Compound, Symmetry, Theory, Result
Ti2Ni3PdAl2, P-4m2, r2SCAN, unit cell volume (8 atoms) 105.2 Å³
LaPt5Sb, R-3m, r2SCAN, unit cell volume (hexagonal axes) 789.6 Å³; number of atoms in the cell 42; volume per atom 18.80 Å³
K2GaAlSi2, P-4m2, r2SCAN+rVV10, unit cell volume (6 atoms) 146.2 Å³
TiWTc2, Fm-3m, MS2, unit cell volume 236.0 Å³; number of formula units Z 4; volume per atom 14.75 Å³
K2TeBrF6, Fm-3m, MACE-MPA-0 (machine-learned potential), unit cell volume (Z = 4) 925.3 Å³
ZnNi2O3(O2), C2/m, r2SCAN, unit cell volume 339.5 Å³; number of formula units Z 4
MgFeGa, Cmcm, r2SCAN, unit cell volume (24 atoms) 371.5 Å³
Zr4RhN2, I4/mmm, PBEsol, unit cell volume (Z = 2) 209.2 Å³; volume per atom 14.94 Å³
Rb2NaNpF6, P-1, r2SCAN, unit cell volume 184.6 Å³; number of atoms in the cell 10; volume per atom 18.46 Å³
LuSCl, Pmmn, r2SCAN+D4, unit cell volume (6 atoms) 153.2 Å³
Y17Bi6InO36, P1, r2SCANh, unit cell volume (60 atoms) 922.2 Å³
Li6BiP, R-3m, r2SCAN, unit cell volume (hexagonal axes) 383.3 Å³; number of formula units Z 3
ScNiP, Pnma, LDA, unit cell volume (Z = 4) 158.6 Å³; volume per atom 13.22 Å³
FePtNiSi3, Pmm2, PET-OMat-S (machine-learned potential), unit cell volume (Z = 1) 83.11 Å³; volume per atom 13.85 Å³
NbMoN, P4/nmm, r2SCAN, unit cell volume (Z = 2) 74.48 Å³
W6PtAg, Pm-3, PET-OMat-S (machine-learned potential), unit cell volume 129.4 Å³; number of formula units Z 1